Mn3H2 (Cmcm) by r²SCAN -> unit cell volume (Z = 4) 188.6 Å³, volume per atom 9.430 Å³
SeTe$_2$Zn$_3$ (P3m1, no. 156) by MS2 -> unit cell volume (Z = 1) 156.5 Å³
cubic magnesium stannide by LDA -> unit cell volume 294.5 Å³, number of atoms in the cell 12
CeMoSi (P4/nmm) by MACE-MPA-0 (machine-learned potential) -> unit cell volume (6 atoms) 121.0 Å³
Al$_3$As$_2$CuTe$_2$ (P$\bar{4}$m2, no. 115) by LDA -> unit cell volume 193.2 Å³, number of formula units Z 1
As$_4$MgZn$_5$ (P$\bar{4}$2m, no. 111) by PBE -> unit cell volume 215.2 Å³, number of formula units Z 1
F$_2$Ir$_2$SSe (Pm, no. 6) by PET-MAD-S 1.6+D3(BJ) (machine-learned potential) -> unit cell volume (Z = 1) 100.7 Å³
ScV2B6 (P6/mmm) by PBEsol -> unit cell volume 74.34 Å³, number of atoms in the cell 9
Cu$_4$NbTi (F$\bar{4}$3m, no. 216) by LDA -> unit cell volume (24 atoms) 305.6 Å³, volume per atom 12.74 Å³
La$_2$MgN (P6$_3$/mmc, no. 194) by r²SCAN -> unit cell volume (Z = 2) 211.6 Å³, volume per atom 26.45 Å³
AgC$_6$LiMg$_2$ (Cm, no. 8) by r²SCAN -> unit cell volume 309.8 Å³, number of atoms in the cell 20
NaAgCdSe2 (P3m1) by r²SCAN -> unit cell volume 120.6 Å³, number of formula units Z 1
CdF$_6$Hf (P3, no. 143) by PBEsol -> unit cell volume (Z = 3) 398.6 Å³
TlReS4 (I4_1/amd, tetragonal) by PET-MAD-S 1.6 (machine-learned potential) -> unit cell volume 711.3 Å³, number of atoms in the cell 24
CAS2 (P$\bar{3}$, no. 147) by SevenNet-l3i5 (machine-learned potential) -> unit cell volume 172.1 Å³, number of formula units Z 1
Ca$_6$S$_5$Se (C2/m, no. 12) by r²SCAN -> unit cell volume 566.3 Å³, number of formula units Z 2